DFT-r2SCAN predicts that PrMg₂Ni₉ (R3̄m, #166) has a formation energy relative to the convex hull of 4 meV per atom, a N(E_F) of 0.68 per eV per atom, an unrenormalised electronic heat capacity coefficient of 19.1 mJ/(mol K²), a density ρ of 7.45 g/cc and a total magnetization excluding 4f moments of 3.24 μB per formula unit.